Simulation summary

Formula & Symmetry & Method & Remark & Total spin moment [μB/formula unit] \\
\hline
LiCa2NiN2 & P-4m2, tetragonal & r²SCAN & the magnetic order is undecided & 1.00 \\